DFT results

Q: What does DFT (r2SCAN) give for Cd2 Se1 Te3 Zn2 (P4̄m2)?
A: The enthalpy of formation is -0.59 eV per atom.

Q: What does DFT (r2SCAN) give for Hf4 Mn1 Pd15 (P4/mmm)?
A: The enthalpy of formation is -0.80 eV per atom.

Q: What does DFT (r2SCAN) give for Mg8Pt6Sb (R-3)?
A: The enthalpy of formation is -0.72 eV per atom.

Task: estimate the SG4 result for ZnZrF6 (P-31c).
Answer: enthalpy of formation -3.10 eV per atom

Q: What does DFT (r2SCAN) give for K4Np3MoO12 (Im-3m)?
A: The enthalpy of formation is -2.78 eV per atom.

Q: What does r²SCAN+rVV10 give for As3 Ni2 Ti4 (Amm2)?
A: The enthalpy of formation is -0.88 eV per atom.

Q: What does DFT (r2SCAN) give for B4 Ba1 Re4 (P4₂/n)?
A: The enthalpy of formation is -0.13 eV per atom.

Measurements on Al3 Ta2 (phase not stated) find a formation enthalpy of -94.6 kJ/mol (298 K, Knudsen effusion mass spectrometry).
Task: estimate the DFT-PBEsol result for Al3 Ta2 (C2/m).
Answer: enthalpy of formation -0.22 eV per atom

Task: estimate the r²SCAN+rVV10 result for Rb2 S4 Si1 (C2/m).
Answer: enthalpy of formation -1.14 eV per atom

Q: What does rev-vdW-DF2 give for Mn1 Ni1 S2 (P4̄m2)?
A: The enthalpy of formation is -0.60 eV per atom.

Q: What does DFT (r2SCAN) give for Ir5 Sb5 Ta4 (I4̄)?
A: The enthalpy of formation is -0.58 eV per atom.

Task: estimate the DFT (r2SCAN) result for Ga2 Pt9 Sb1 (P4/mmm).
Answer: enthalpy of formation -0.38 eV per atom

Q: What does hybrid DFT (HSE06) give for Au1 Ir1 Pt1 Ti1 (Pmmm)?
A: The enthalpy of formation is -0.62 eV per atom.

Task: estimate the r²SCAN+rVV10 result for BaAg2PbCl6 (R3).
Answer: enthalpy of formation -1.55 eV per atom

Q: What does DFT (r2SCAN) give for Ge1 La6 Ni2 (Immm)?
A: The enthalpy of formation is -0.33 eV per atom.

Task: estimate the r²SCAN+rVV10 result for Na3 Pb2 Se6 U1 (C2/m).
Answer: enthalpy of formation -1.19 eV per atom